Simulation summary

Formula  Symmetry  Method  Result
In5Pt2Zr4  P2/m, No. 10  r2SCAN  mean Bader basin volume (Zr) 15.8 Å³; mean Bader basin volume (Pt) 23.2 Å³; mean Bader basin volume (In) 25.2 Å³
BeZnO2  I-42d, No. 122  r2SCAN  mean Bader basin volume (Zn) 9.7 Å³; mean Bader basin volume (Be) 1.4 Å³; mean Bader basin volume (O) 12.4 Å³
SnHfCa2O6  P21/c, No. 14  r2SCAN  mean Bader basin volume (Ca) 11.7 Å³; mean Bader basin volume (Hf) 9.8 Å³; mean Bader basin volume (Sn) 9.7 Å³; mean Bader basin volume (O) 13.8 Å³
Ir2Ni  P-3m1, No. 164  r2SCAN  mean Bader basin volume (Ni) 10.2 Å³; mean Bader basin volume (Ir) 14.7 Å³
C16H11NO2  P-1, No. 2  r²SCAN+rVV10  mean Bader basin volume (C) 10.3 Å³; mean Bader basin volume (H) 5.8 Å³; mean Bader basin volume (O) 16.3 Å³; mean Bader basin volume (N) 14.4 Å³
InPtRh2Sc4  R-3m, No. 166  r2SCAN  mean Bader basin volume (Sc) 10.7 Å³; mean Bader basin volume (Rh) 25.5 Å³; mean Bader basin volume (Pt) 26.9 Å³; mean Bader basin volume (In) 25.2 Å³
SnAlBa2Se5  Cmc21, No. 36  r²SCAN+rVV10  mean Bader basin volume (Ba) 26.8 Å³; mean Bader basin volume (Al) 6.7 Å³; mean Bader basin volume (Sn) 20.6 Å³; mean Bader basin volume (Se) 35.9 Å³
AcPSe  I4mm  r²SCAN+rVV10  mean Bader basin volume (Ac) 24.3 Å³; mean Bader basin volume (P) 25.1 Å³; mean Bader basin volume (Se) 32.2 Å³
Am2ZnBaO5  I4/mcm, No. 140  r2SCAN  mean Bader basin volume (Ba) 22.1 Å³; mean Bader basin volume (Zn) 10.4 Å³; mean Bader basin volume (Am) 16.8 Å³; mean Bader basin volume (O) 12.9 Å³
AcSbOS2  P4/nmm, No. 129  r²SCAN+rVV10  mean Bader basin volume (Ac) 21.9 Å³; mean Bader basin volume (Sb) 22.9 Å³; mean Bader basin volume (O) 13.2 Å³; mean Bader basin volume (S) 28.4 Å³
RbKBeH4  Cmcm  r2SCAN  mean Bader basin volume (Rb) 29.2 Å³; mean Bader basin volume (K) 22.7 Å³; mean Bader basin volume (Be) 2.2 Å³; mean Bader basin volume (H) 15.5 Å³
YMgAu2  P4/mmm  r2SCAN  mean Bader basin volume (Y) 14.9 Å³; mean Bader basin volume (Mg) 6.2 Å³; mean Bader basin volume (Au) 30.2 Å³